SrPdP2O7 (Imma) by DFT (r2SCAN) (remark: has imaginary modes; without LO-TO splitting) -> highest zone-center phonon frequency 1237 cm-1
Au2 N1 Sr8 (No. 12) by r2SCAN+rVV10 -> volume 38.9 Å³/atom
M'-YTaO4 (P2/c) by DFT (r2SCAN) -> mean phonon frequency (Y) 188 cm-1, mean phonon frequency (Ta) 186 cm-1, mean phonon frequency (O) 457 cm-1
Br4 Cs2 I2 Pd1 (No. 139) by r2SCAN with spin–orbit coupling (remark: The undoped crystal's own electrons and holes change the coefficient by 10 μV/K or more up to 10¹⁹ per cm³ at 600 K and up to 10²⁰ at 900 K, and the second set's often at heavier doping and lower temperature too. Those values, of which some even have their sign reversed, hang on the gap, and on giving electrons and holes the same relaxation time. r2SCAN usually makes a gap too narrow. HSE06 gives these bands a gap of 1.02 eV) -> undoped carriers of each sign (300 K) 3.6e+15 per cm³, undoped carriers of each sign (600 K) 9.5e+17 per cm³, undoped carriers of each sign (900 K) 8.9e+18 per cm³
Zr2Rh4Pd2B (I4/mmm) by DFT (r2SCAN) -> wavelength (dip in reflectance) 580 nm, reflectance (dip in reflectance) 53 %
B2 Mo1 W1 (No. 26) by DFT (r2SCAN) -> interband ε2 (3 eV) 14, interband ε2 (5 eV) 13
Br4 Cl1 In1 Rb2 (No. 107) by DFT (r2SCAN) -> density 3.528 g/cm³, mean distance to the nearest neighbour 2.830 Å, lattice constant a 7.894 Å, lattice constant c 9.680 Å, mean distance from the Rb site to its 10 nearest neighbours 3.753 Å
Al1 As1 In1 P1 (No. 156), under uniaxial strain of -4.5% in the [1-100] direction by PBEsol on HSE06 bands with spin–orbit coupling -> electron mobility at 300 K (mean over directions) 266.6 cm²/(V s), electron mobility at 300 K (across the stress, on average) 341.2 cm²/(V s), hole mobility at 300 K (mean over directions) 305.1 cm²/(V s), hole mobility at 300 K (along the stress) 623.3 cm²/(V s), hole mobility at 300 K (across the stress, on average) 146.0 cm²/(V s)
Ni3Pb (Pm-3m), on the lattice of Pt3Pb by PET-OMat-S (machine-learned potential) -> lowest optical phonon at the zone centre (negative if imaginary) -40.77 cm⁻¹
Hg1 Te3 Zn2 (No. 9) by Boltzmann equation in r2SCAN -> share of the lattice thermal conductivity that is tunnelling between modes at 300 K by the Boltzmann equation in r2SCAN 5.81 %, ratio of the best direction's lattice thermal conductivity to the worst's at 300 K by the Boltzmann equation in r2SCAN 1.30, lattice thermal conductivity in its worst direction at 300 K by the Boltzmann equation in r2SCAN 1.52 W/(m K), mean width of the phonons, as a share of their frequency, at 300 K by the Boltzmann equation in r2SCAN 2.34 %, mean lattice thermal conductivity in r2SCAN at 300 K 1.76 W/(m K)
N1 Sn2 Ti6 (No. 225) by DFT (r2SCAN) -> net magnetic moment 0.00 μB/atom
Al1 Mg1 S4 Y1 (No. 74) by DFT (r2SCAN) -> electron mass (along a) 0.32 m_e, electron mass (along b) 0.38 m_e, electron mass (along c) 0.44 m_e